First-principles data

When rhombohedral ZrBaN<sub>2</sub> (space group R-3m, rhombohedral) (-0.8% biaxial strain in the (10-10) plane) is calculated with LDA (remark: doubtful: the average over energy may be far from the value at the Fermi level itself, and can even change the other way), the electronic density of states near the Fermi level (within about 0.2 eV) is 0.175 states/eV per atom.
We ran WC on tetragonal Al<sub>4</sub>Co<sub>3</sub>Rh (space group P4/mmm, tetragonal) and found that its electronic density of states near the Fermi level (within about 0.2 eV) is 0.493 states/eV per atom.
When Ta5Nb3 (space group Im-3m) is calculated with r2SCAN+D3(BJ)+SOC (remark: doubtful), the electronic density of states near the Fermi level (within about 0.2 eV) is 1.392 states/eV per atom.
When trigonal Pb<sub>4</sub>CGe<sub>3</sub> (space group P3m1, trigonal) is calculated with PBEsol, the electronic density of states near the Fermi level (within about 0.2 eV) is 0.349 states/eV per atom.
When hexagonal GaNiTa (space group P-62m, hexagonal) (+1% biaxial strain in the (0001) plane) is calculated with TM, the electronic density of states near the Fermi level (within about 0.2 eV) is 0.487 states/eV per atom.
We ran PBEsol on tetragonal BeCuSe<sub>2</sub> (space group I-42d, tetragonal) (+1% uniaxial strain along [110]) and found that its electronic density of states near the Fermi level (within about 0.2 eV) is 0.663 states/eV per atom, its strain energy per atom is 0.329 meV per atom and its σ<sub>uniaxial</sub> (tensile > 0) is 0.709 GPa.
We ran r2SCAN+SOC on CsCl-type GaCo (at 20 GPa) and found that its electronic density of states near the Fermi level (within about 0.2 eV) is 0.531 states/eV per atom and its average v<sub>F</sub> is 2.937 10⁵ m/s.
When the (010) facet of monoclinic SnRh<sub>5</sub> (space group C2/m, monoclinic) (3.9 Å film) is calculated with MVS, the electronic density of states near the Fermi level (within about 0.2 eV) is 1.937 states/eV per atom.
When body-centered cubic sodium is calculated with LDA, the electronic density of states near the Fermi level (within about 0.2 eV) is 0.448 states/eV per atom, the average v<sub>F</sub> is 10.99 10⁵ m/s, the G<sub>H</sub> is 4.28 GPa, the Hill Young's modulus E<sub>H</sub> is 11.23 GPa, the elastic tensor component C<sub>11</sub> is 12.24 GPa and the elastic tensor component C<sub>12</sub> is 8.85 GPa. As measured, Na (Im-3m) has a shear modulus of 2.52 GPa (bcc), a Young's modulus of 6.8 GPa (bcc), a C11 of 7.69 GPa (bcc, single crystal, 299 K) and a C12 of 6.1 GPa (single crystal, 300 K).
When LaAu2Li2 (space group I4/mmm) (+0.8% biaxial strain in the (001) plane) is calculated with AM05, the electronic density of states near the Fermi level (within about 0.2 eV) is 0.466 states/eV per atom, the strain energy per atom is 0.749 meV per atom and the mean biaxial stress (tension positive) is 0.757 GPa.
We ran r2SCAN on Lu2RuAgC (space group P4/mmm) and found that its electronic density of states near the Fermi level (within about 0.2 eV) is 0.455 states/eV per atom, its direction-averaged Drude plasma frequency is 4.408 eV, its free-carrier plasma energy in the ab plane is 3.659 eV, its intraband plasma energy for polarisation parallel to the c axis is 5.615 eV, its (ρλ)_avg over directions is 15.22 10⁻¹⁶ Ω m² and its basal-plane ρλ is 21.62 10⁻¹⁶ Ω m².
We ran r2SCAN on hexagonal Ga<sub>2</sub>Ir<sub>3</sub>Sr (space group P6/mmm, hexagonal) (remark: doubtful) and found that its electronic density of states near the Fermi level (within about 0.2 eV) is 0.462 states/eV per atom.
We ran PBEsol on monoclinic GaInPSb (space group P2<sub>1</sub>/m, monoclinic) and found that its electronic density of states near the Fermi level (within about 0.2 eV) is 0.340 states/eV per atom.
We ran LDA on tetragonal Cu<sub>2</sub>W<sub>3</sub> (space group I4/mmm, tetragonal) and found that its electronic density of states near the Fermi level (within about 0.2 eV) is 0.718 states/eV per atom.
When trigonal In<sub>2</sub>Ti<sub>4</sub>CO (space group P-3m1, trigonal) is calculated with r2SCAN+SOC, the electronic density of states near the Fermi level (within about 0.2 eV) is 0.507 states/eV per atom.
We ran r2SCAN on WAu3Ni (space group C2/c) and found that its electronic density of states near the Fermi level (within about 0.2 eV) is 0.651 states/eV per atom.
We ran LDA on monoclinic Al<sub>2</sub>Ga<sub>3</sub>N<sub>4</sub>Sb (space group Cm, monoclinic) and found that its electronic density of states near the Fermi level (within about 0.2 eV) is 0.157 states/eV per atom.
We ran HSEsol on monoclinic CoZr<sub>2</sub>Ge (space group P2<sub>1</sub>/m, monoclinic) and found that its electronic density of states near the Fermi level (within about 0.2 eV) is 0.748 states/eV per atom.
We ran PBEsol on tetragonal Cu<sub>2</sub>LaGeSi (space group I4mm, tetragonal) and found that its electronic density of states near the Fermi level (within about 0.2 eV) is 0.283 states/eV per atom, its G<sub>H</sub> is 66.33 GPa, its Hill Young's modulus E<sub>H</sub> is 166.4 GPa, its elastic tensor component C<sub>11</sub> is 201.1 GPa, its elastic tensor component C<sub>12</sub> is 50.76 GPa and its elastic tensor component C<sub>13</sub> is 85.17 GPa.
We ran SOGGA on tetragonal CdPt<sub>2</sub>Fe (space group P4/mmm, tetragonal) and found that its electronic density of states near the Fermi level (within about 0.2 eV) is 0.584 states/eV per atom, its average v<sub>F</sub> is 5.111 10⁵ m/s, its spin polarisation of the electronic states near the Fermi level is -46.68 % and its largest on-site spin moment is 2.972 μB.
We ran optB88-vdW on tetragonal ordered Hf<sub>0.5</sub>Ti<sub>0.5</sub>Al (space group P4/mmm, tetragonal) and found that its electronic density of states near the Fermi level (within about 0.2 eV) is 0.795 states/eV per atom, its average v<sub>F</sub> is 4.196 10⁵ m/s, its G<sub>H</sub> is 63.12 GPa, its Hill Young's modulus E<sub>H</sub> is 158.8 GPa, its elastic tensor component C<sub>11</sub> is 165.3 GPa and its elastic tensor component C<sub>12</sub> is 85.31 GPa.
We ran HSEsol+SOC on Ti2RhCuAl2 (space group P-6m2) and found that its electronic density of states near the Fermi level (within about 0.2 eV) is 0.544 states/eV per atom.
We ran BLYP on tetragonal Pt<sub>4</sub>Mo (space group I4/m, tetragonal) and found that its electronic density of states near the Fermi level (within about 0.2 eV) is 1.029 states/eV per atom.
We ran r2SCAN on tetragonal RhLaMgGe<sub>2</sub> (space group I-4m2, tetragonal) and found that its electronic density of states near the Fermi level (within about 0.2 eV) is 0.393 states/eV per atom, its direction-averaged Drude plasma frequency is 3.322 eV, its free-carrier plasma energy in the ab plane is 3.393 eV, its (ρλ)_avg over directions is 22.45 10⁻¹⁶ Ω m², its basal-plane ρλ is 22.62 10⁻¹⁶ Ω m² and its bulk resistivity × MFP, c direction is 22.12 10⁻¹⁶ Ω m².